DFT results

* TaW$_{3}$ intermetallic in Immm, no. 71: r2SCAN superconducting critical temperature T$_{c}$ at μ* = 0.10 0.00 K, superconducting critical temperature T$_{c}$ at μ* = 0.16 0.00 K
* YPdZn intermetallic in P$\bar{6}$2m, no. 189: r2SCAN superconducting critical temperature T$_{c}$ at μ* = 0.10 3.6 K, superconducting critical temperature T$_{c}$ at μ* = 0.16 1.8 K